Computed values

CdZn3S3Se (R3m) by PET-OMAD-S (machine-learned potential) → cell volume V (hexagonal axes) 510.4 Å³, number of atoms in the cell 24
ordered KCd0.5Zn0.5P (P-6m2) by DFT (LDA) → cell volume V 145.1 Å³, number of atoms in the cell 6
TiSn2O6 (P-31m) by DFT (r2SCAN) → cell volume V (9 atoms) 101.9 Å³, volume per atom 11.32 Å³
ordered Mg0.4Cd0.4Hg0.2Te (R3m) by DFT (r2SCAN) → cell volume V (hexagonal axes, 30 atoms) 1041 Å³
TiTe (P4/nmm) by DFT (r2SCAN) → cell volume V (4 atoms) 94.04 Å³, volume per atom 23.51 Å³
ZnSnO3 (Pnma) by DFT-PBE → cell volume V (20 atoms) 230.2 Å³
Ba2SnZrO6 (P4/mmm) by AM05 → cell volume V (Z = 1) 145.7 Å³
ZnIn2SiN4 (Pna21) by DFT (r2SCAN) → cell volume V 406.4 Å³, number of formula units Z 4, volume per atom 12.70 Å³
NaEuPd2Sn4 (Amm2) by DFT (r2SCAN) → cell volume V 373.4 Å³, number of atoms in the cell 16, volume per atom 23.34 Å³
VCrO2 (R-3m) by DFT (r2SCAN) (remark: not the ground state; doubtful: it relaxed to a cell whose proportions differ from the given one's by over 8%) → cell volume V (hexagonal axes) 142.2 Å³, number of atoms in the cell 12, volume per atom 11.85 Å³
RbY2TlTe4 (P-6m2) by DFT-PBEsol → cell volume V 275.8 Å³, number of atoms in the cell 8
C2H12B2N2 (P21/c) by HSE06+D3 (remark: doubtful: two programs disagree under rVV10) → cell volume V 259.5 Å³, number of atoms in the cell 36